PbEu3N (Pm-3m) by r2SCAN+rVV10 → electrons per atom (filled shells, Pb 6p) 3.0, band centre from the Fermi level (filled shells, Pb 6p) -1.13 eV, electrons per atom (filled shells, N 2p) 4.0, band centre from the Fermi level (filled shells, N 2p) -2.35 eV
GaPd3La2 (Fmmm) by r²SCAN → electrons per atom (filled shells, Ga 4s) 1.2, band centre from the Fermi level (filled shells, Ga 4s) -6.56 eV, electrons per atom (filled shells, Ga 4p) 2.0, band centre from the Fermi level (filled shells, Ga 4p) -2.40 eV
C28H29NO5 (P1) by r2SCAN+rVV10 → electrons per atom (filled shells, N 2p) 3.4, band centre from the valence band top (filled shells, N 2p) -5.18 eV
Fe8Zr3Sc (R3m) by r²SCAN → electrons per atom (filled shells, Sc 3d) 1.9, band centre from the Fermi level (filled shells, Sc 3d) -1.87 eV, electrons per atom (filled shells, Zr 4d) 3.2, band centre from the Fermi level (filled shells, Zr 4d) -2.30 eV, electrons per atom (filled shells, Fe 3d) 6.8, band centre from the Fermi level (filled shells, Fe 3d) -2.50 eV
TaLiO3 (P4mm) by r²SCAN → electrons per atom (filled shells, Ta 5d) 2.4, band centre from the valence band top (filled shells, Ta 5d) -3.89 eV, electrons per atom (filled shells, O 2p) 5.0, band centre from the valence band top (filled shells, O 2p) -2.51 eV
VInTe3 (P2_1/m) by r2SCAN+rVV10 → electrons per atom (filled shells, In 5s) 1.2, band centre from the valence band top (filled shells, In 5s) -5.91 eV, electrons per atom (filled shells, In 5p) 1.7, electrons per atom (filled shells, V 3d) 3.8, band centre from the valence band top (filled shells, V 3d) -1.32 eV, electrons per atom (filled shells, Te 5s) 1.8
WBaTl2F8 (P-1) by r2SCAN+U → electrons per atom (filled shells, Tl 6s) 1.9, band centre from the valence band top (filled shells, Tl 6s) -3.34 eV, electrons per atom (filled shells, Tl 6p) 0.4, band centre from the valence band top (filled shells, Tl 6p) -4.32 eV, electrons per atom (filled shells, Ba 5p) 5.9, band centre from the valence band top (filled shells, Ba 5p) -11.43 eV
CrNiGe (P-62m) by r²SCAN → electrons per atom (filled shells, Cr 3d) 5.0, band centre from the Fermi level (filled shells, Cr 3d) -2.04 eV, electrons per atom (filled shells, Ni 3d) 8.9, band centre from the Fermi level (filled shells, Ni 3d) -2.24 eV, electrons per atom (filled shells, Ge 4s) 1.4, band centre from the Fermi level (filled shells, Ge 4s) -9.68 eV
B2 ZnSc by r²SCAN → electrons per atom (filled shells, Sc 3d) 2.1, band centre from the Fermi level (filled shells, Sc 3d) -1.58 eV, electrons per atom (filled shells, Zn 3d) 9.9, band centre from the Fermi level (filled shells, Zn 3d) -7.24 eV
Pt5RhNi4 (P4/mmm) by r²SCAN → electrons per atom (filled shells, Ni 3d) 8.7, band centre from the Fermi level (filled shells, Ni 3d) -2.06 eV, electrons per atom (filled shells, Rh 4d) 8.2, band centre from the Fermi level (filled shells, Rh 4d) -2.71 eV, electrons per atom (filled shells, Pt 5d) 9.0, band centre from the Fermi level (filled shells, Pt 5d) -3.70 eV
AuTiHf2 (P4/mmm) by r²SCAN → electrons per atom (filled shells, Hf 5d) 3.2, band centre from the Fermi level (filled shells, Hf 5d) -1.79 eV, electrons per atom (filled shells, Ti 3d) 2.8, band centre from the Fermi level (filled shells, Ti 3d) -1.18 eV, electrons per atom (filled shells, Au 5d) 9.5, band centre from the Fermi level (filled shells, Au 5d) -5.44 eV
ZrAs2O7 (Pnnm) by r²SCAN → electrons per atom (filled shells, O 2p) 5.0, band centre from the valence band top (filled shells, O 2p) -2.21 eV